Simulation summary

| Crystal | Symmetry | Method | Spin polarisation of current [%] |
|---|---|---|---|
| monoclinic Cs₂Ce₄Cu₄S₉ | C2/m | DFT-r2SCAN | 100 |
| Sr3LaBi4Cu2O12 | P1 | r²SCAN+U+rVV10 | 0.0 |
| triclinic AgSBr₃ | P1̄ | r²SCAN+rVV10 | 30 |
| monoclinic K₂LiCu₂Cl₆ | C2/m | r²SCAN+U+rVV10 | -100 |
| rhombohedral Na₄Np₃VS₈ | R3̄m | DFT-r2SCAN | 100 |